DFT results

Q: What does PET-OMAD-S+D3(BJ) (machine-learned potential) give for C5H5Br5 in P21/c?
A: The unit cell volume (Z = 4) is 895.5 Å³.

Task: estimate the MACE-MPA-0 (machine-learned potential) result for C2 Si1 Ti1 in P63mc.
Answer: unit cell volume 94.83 Å³ and number of formula units Z 2

Task: estimate the revPBE+D3 result for Ga1 Pd2 in Pnma.
Answer: unit-cell volume (12 atoms) 170.0 Å³ and volume per atom 14.17 Å³

Q: What does r2SCAN give for Li3 Se2 Ta1 Te2 in Cmm2?
A: The volume of the unit cell is 535.8 Å³, the number of atoms in the cell is 16 and the volume per atom is 33.49 Å³.